Simulation summary

When Zn5HgCdTe7 (R3m) is calculated with HSE06, the unit-cell volume (hexagonal axes) is 1292 Å³, the number of atoms in the cell is 42 and the volume per atom is 30.76 Å³.
When Au2Rb3Cs3Br4 (C2/m) is calculated with PBEsol, the volume of the conventional unit cell (24 atoms) is 1036 Å³.
We ran MACE-MPA-0 (machine-learned potential) on Ti3NbC2 (R-3m) and found that its cell volume (hexagonal axes) is 484.5 Å³, its number of formula units Z is 6 and its volume per atom is 13.46 Å³.
When SnSiO4 (P-421m) is calculated with PET-OMat-S (machine-learned potential), the unit-cell volume is 122.4 Å³ and the number of atoms in the cell is 12.
When In4N2AsSb (P-4m2) is calculated with PBEsol, the unit cell volume is 179.1 Å³ and the number of formula units Z is 1.
We ran AM05 on ZrCoBi (F-43m) and found that its unit cell volume is 231.2 Å³, its number of atoms in the cell is 12 and its volume per atom is 19.26 Å³.
When W4S5Se3 (P3m1) is calculated with PET-MAD-S 1.6+D3(BJ) (machine-learned potential), the unit-cell volume (12 atoms) is 227.1 Å³.
We ran PET-OMAD-S (machine-learned potential) on BiPb2I (R-3m) and found that its conventional cell volume (hexagonal axes, 12 atoms) is 428.2 Å³.
We ran PBEsol on HgCaI2 (R-3m) and found that its unit cell volume (hexagonal axes, Z = 3) is 480.4 Å³.
When Co3Fe3Ti2TaSi3 (Imm2) is calculated with PBEsol, the unit cell volume (24 atoms) is 279.1 Å³ and the volume per atom is 11.63 Å³.
We ran r2SCAN on IrRuLaB2 (I-4m2) and found that its volume of the unit cell is 158.1 Å³ and its number of formula units Z is 2.
When CsAu3Zn4 (P4/mmm) is calculated with r2SCAN, the unit cell volume (Z = 1) is 190.9 Å³ and the volume per atom is 23.86 Å³.